Simulation summary

With r²SCAN+rVV10, we obtain for CsRbTiBr6 [P312] a ΔHf of -1.6 eV/atom.
With HSE06+BSE, we obtain for Li2RhO2F [P-3m1] a lowest bright exciton energy of 2.992 eV.
Calculations on Y2PtCu3Ge4 [P-4m2] with DFT (r2SCAN) yield an imaginary part of the interband dielectric function at 3 eV of 12 and an imaginary part of the interband dielectric function at 5 eV of 8.9.
With DFT-PBEsol, we obtain for AgCuBi [I4/mmm] (-1.2% uniaxial strain along [100]) a mean atomic volume of 19 Å3/atom.
Calculations on a film of hexagonal Zr(0001) on palmierite-type Ba3V2O8(0001) with r²SCAN+rVV10 yield a shortest nearest-neighbour distance across the interface of 2.21 Å and an interfacial dipole energy of 3.74 eV.
With r²SCAN shifted to the HSE06 gap, we obtain for Li2TiS3 [C2/m] a calculated energy difference ΔE (absorption onset minus band gap) of 0.34 eV, an optical absorption edge at 10 μm⁻¹ (direct transitions only) of 2.08 eV, a direct optical absorption coefficient α at λ = 589 nm of 14 per μm and a limiting efficiency of a 0.5-micrometre-thick solar cell based on the direct absorption spectrum of 18.9 %.
Calculations on copper(II) pyrovanadate (Cu2V2O7) [C2/m] with DFT (r2SCAN) yield an electron density-of-states effective mass of 4.1 m₀, an effective conduction band density of states (300 K) of 2.1e+20 cm⁻³, an energy offset of the next same-spin conduction band of 1.31 eV, a mh of 7.6 m₀, a m*_DOS,h of 11 m₀ and an effective density of states for holes at T = 300 K of 8.9e+20 cm⁻³.
With r²SCAN+rVV10, we obtain for C7H4N4S [P21/c] a mean atoms-in-molecules (AIM) basin volume for C of 10.4 Å³, a mean atoms-in-molecules (AIM) basin volume for H of 5.1 Å³, a mean atoms-in-molecules (AIM) basin volume for N of 15.3 Å³ and a mean atoms-in-molecules (AIM) basin volume for S of 23.6 Å³.